First-principles data

r²SCAN shifted to the HSE06 gap predicts that BaBi2Ga2O7 (#5) has a refractive index at long wavelengths of 1.93, an electronic permittivity of 3.73, a refractive index at 589 nm of 1.99, a birefringence at long wavelengths of 0.083, a birefringence at 589 nm of 0.098 and a Abbe number of 23.

r²SCAN shifted to the HSE06 gap predicts that Cu2TeS3 (#9) has a refractive index at long wavelengths of 3.20, an electronic permittivity of 10.3, a refractive index at 589 nm of 4.20, a birefringence at long wavelengths of 0.328, a birefringence at 589 nm of 0.647 and an onset of direct absorption at 1 per μm of 1.92 eV.

As measured, ZrTiO4 (Pbcn) has a refractive index of 2.2 (film, at 500 nm). r²SCAN shifted to the HSE06 gap gives ZrTiO4 (C2/m) a refractive index at long wavelengths of 2.07, an electronic permittivity of 4.29, a refractive index at 589 nm of 2.13, a birefringence at long wavelengths of 0.088, a birefringence at 589 nm of 0.098 and a Abbe number of 27.

r²SCAN shifted to the HSE06 gap + spin-orbit coupling predicts that K6PbF8 (#148) has a refractive index at long wavelengths of 1.50, an electronic permittivity of 2.25, a refractive index at 589 nm of 1.52, a birefringence at long wavelengths of 0.002, a birefringence at 589 nm of 0.002 and a Abbe number of 45.